Simulation summary

1. iron(II) chloride (space group P2₁, monoclinic): r2SCAN+rVV10 (remark: not the ground state) cell volume V (Z = 4) 252.9 Å³